fluorite-type PtGa2 [Fm-3m] by r2SCAN meta-GGA -> Pt-projected ⟨ω_ph⟩ 96 cm-1, Ga-projected ⟨ω_ph⟩ 150 cm-1
MgBeSe2 [Cm] by r2SCAN meta-GGA -> Mg-projected ⟨ω_ph⟩ 261 cm-1, Be-projected ⟨ω_ph⟩ 427 cm-1, Se-projected ⟨ω_ph⟩ 150 cm-1
tetragonal Ir3Si [I4/mcm] by r2SCAN meta-GGA -> Ir-projected ⟨ω_ph⟩ 146 cm-1, Si-projected ⟨ω_ph⟩ 307 cm-1
PKU-5 (Al4B6O15) by r2SCAN meta-GGA -> Al-projected ⟨ω_ph⟩ 438 cm-1, B-projected ⟨ω_ph⟩ 911 cm-1, O-projected ⟨ω_ph⟩ 578 cm-1
tetragonal Zn3MnFe8O16 [P-4m2] by r2SCAN+U -> Zn-projected ⟨ω_ph⟩ 183 cm-1, Mn-projected ⟨ω_ph⟩ 215 cm-1, Fe-projected ⟨ω_ph⟩ 247 cm-1, O-projected ⟨ω_ph⟩ 440 cm-1
tetragonal TbScGe [I4/mmm] by r2SCAN meta-GGA -> Tb-projected ⟨ω_ph⟩ 95 cm-1, Sc-projected ⟨ω_ph⟩ 177 cm-1, Ge-projected ⟨ω_ph⟩ 145 cm-1
hexagonal Gd3ZnAlS7 [P6_3] by r2SCAN meta-GGA -> Gd-projected ⟨ω_ph⟩ 97 cm-1, Zn-projected ⟨ω_ph⟩ 151 cm-1, Al-projected ⟨ω_ph⟩ 336 cm-1, S-projected ⟨ω_ph⟩ 242 cm-1
rock-salt thallous bromide [Fm-3m] by r2SCAN+rVV10 -> Tl-projected ⟨ω_ph⟩ 41 cm-1, Br-projected ⟨ω_ph⟩ 70 cm-1